{"compound": "ZrTa5Al2C4", "space_group": "P-3m1", "system": "Hf substituting for Ta (site 3 of 3), 1 in 20", "method": "r²SCAN", "density of states within about 0.4 eV of the Fermi energy [states/eV per atom]": 0.259}
{"compound": "ZnMg3S3Se", "space_group": "No. 156", "method": "r²SCAN", "remark": "without LO-TO splitting", "highest Γ-point phonon frequency [cm-1]": 396}
{"compound": "Ga2Pt9Nb", "space_group": "No. 123", "method": "r²SCAN", "volume-specific absorption cross-section σ_abs/V of a small sphere in H₂O (400–700 nm) [μm²/μm³]": 8.1, "volume-specific absorption cross-section σ_abs/V of a small sphere in H₂O (700–1350 nm) [μm²/μm³]": 2.6}
{"compound": "rubidium ozonide", "space_group": "No. 14", "method": "r²SCAN", "formation enthalpy [eV/atom]": -0.67}
{"compound": "hcp gold", "method": "r²SCAN", "Au 5d orbital occupancy per atom": 9.8, "occupied Au 5d band center relative to the Fermi level [eV]": -4.24}
{"compound": "W2FeLi4SbO12", "space_group": "No. 1", "method": "r2SCAN+U", "largest on-site spin moment (sphere-integrated) [μ_B]": 3.96}
{"compound": "LaAl0.875Cu0.125O3", "space_group": "No. 167", "system": "random alloy", "method": "r²SCAN", "mixing energy [meV per atom]": 11.5, "regular solution parameter Ω [eV per shared site]": 0.526, "net spin moment m_s [μB/atom]": 0.00, "mass density [g/cm^3]": 6.60, "excess volume over the linear Vegard interpolation between end members [%]": 0.2}
{"compound": "NiAs-type CrTe", "space_group": "P63/mmc", "method": "r²SCAN", "sum of the 0 K compliance matrix elements S11 and S12 [1/TPa]": 9.75, "compliance coefficient S13 (0 K) [1/TPa]": -4.69, "compliance coefficient S33 (0 K) [1/TPa]": 14.9}
{"compound": "K4(H2P2O7)2·H2O", "space_group": "No. 15", "system": "substitutional F on the O site (F_O), crystallographic site 4e, x/a = 0, y/b = 0.5, z/c = 0.25", "method": "HSE06", "(+1/-1) CTL above the VBM [eV]": 4.60, "(+1/-1) CTL below the CBM [eV]": 2.52}
{"compound": "In5Pd2Y4", "space_group": "No. 10", "method": "r²SCAN", "average Bader volume of Y [Å^3]": 16.8, "average Bader volume of Pd [Å^3]": 24.7, "average Bader volume of In [Å^3]": 30.3}
{"compound": "amorphous Hf56Ti44 oxide", "method": "r2SCAN+rVV10", "remark": "a learned potential made the glass", "ρ [g/cm^3]": 7.11}
{"compound": "RuBa3O6", "space_group": "No. 12", "method": "r²SCAN", "mass density [g/cm^3]": 6.06}